Computed values

Compound & Theory & Maximum local magnetic moment [μ_B] & Saturation magnetisation μ_0M_s [T] & Magnitude of the spin polarization at the Fermi level [%] \\
\hline
Heusler Fe2TiSb & r2SCAN & 1.72 & 0.00 & 0.0 \\